Computed values

Al1 Ni9 Zn2 in P4/mmm, #123 / DFT (r2SCAN) / unit cell volume (Z = 1) 132.0 Å³
kesterite Cu2BeSnSe4 / r²SCAN+rVV10 / cell volume V 340.2 Å³ / number of formula units Z 2 / volume per atom 21.26 Å³
Al1 Li1 Se4 Sn1 in I-4, #82 / DFT-PBEsol / cell volume V 361.8 Å³ / number of formula units Z 2 / volume per atom 25.85 Å³
C1 O4 Ti1 in Cmmm, #65 / MACE-MPA-0 (machine-learned potential) / unit cell volume (12 atoms) 102.9 Å³
AlGa3N2As2 in P3m1 / DFT-PBEsol / unit cell volume 132.8 Å³ / number of atoms in the cell 8
Au4 B2 Ca3 F32 in P3, #143 / r²SCAN+rVV10 / unit cell volume 604.3 Å³ / number of formula units Z 1 / volume per atom 14.74 Å³
zirconium tetrachloride in P2/c, #13 / PET-OMAD-S+D3(BJ) (machine-learned potential) / cell volume (10 atoms) 256.1 Å³
Cd5 Te6 Zn1 in C2/m, #12 / DFT (r2SCAN) / cell volume V (Z = 2) 685.3 Å³
Se1 Te4 Zn5 in I-4, #82 / Stillinger-Weber (force field) / unit-cell volume 543.1 Å³ / number of formula units Z 2
Fe1 O6 Se2 Sn1 in P-1, #2 / r²SCAN+U+rVV10 / volume of the conventional unit cell (80 atoms) 1124 Å³
Br4 Li1 Ru1 in I-4, #82 / r²SCAN0 / volume of the conventional unit cell (12 atoms) 386.5 Å³
N1 O4 P1 Sr3 in P6_3mc, #186 / DFT (r2SCAN) / unit cell volume 266.0 Å³ / number of formula units Z 2
β-quartz GeO2 in P6222 / PET-OMat-S (machine-learned potential) / unit cell volume (Z = 3) 151.1 Å³ / volume per atom 16.79 Å³
B2 Nb3 in P4/mbm, #127 / r²SCAN+D3(BJ)+SOC / unit cell volume (10 atoms) 125.2 Å³
Fe1 I4 in Cmmm, #65 / rVV10 / unit-cell volume (10 atoms) 332.2 Å³
Cr4 Ge1 N2 Zn1 in P-6m2, #187 / DFT (r2SCAN) / conventional cell volume (8 atoms) 93.76 Å³
theta-tantalum nitride / DFT (r2SCAN) / cell volume (2 atoms) 21.63 Å³
Sn3SiGe4 in Amm2 / GFN1-xTB (tight binding) (remark: doubtful: it relaxed to a cell whose proportions differ from the given one's by over 8%) / cell volume 312.3 Å³ / number of formula units Z 2
double perovskite Ba2MgMoO6 / DFT (r2SCAN) / cell volume V 530.8 Å³ / number of atoms in the cell 40
Re1 Tc1 W2 in Fm-3m, #225 / DFT (r2SCAN) / unit-cell volume 243.7 Å³ / number of formula units Z 4
Sc4PdNi2Cu in R-3m / r²SCAN+rVV10 / unit cell volume (hexagonal axes, 24 atoms) 391.9 Å³
cubic LaFeO3 in Pm-3m / MACE-MPA-0 (machine-learned potential) / volume of the conventional unit cell 61.73 Å³ / number of formula units Z 1
SiIn in F-43m / PET-OMat-S (machine-learned potential) / unit cell volume (8 atoms) 228.2 Å³ / volume per atom 28.53 Å³
In1 P2 Tl1 in P4/mmm, #123 / DFT (LDA) / cell volume 89.00 Å³ / number of atoms in the cell 4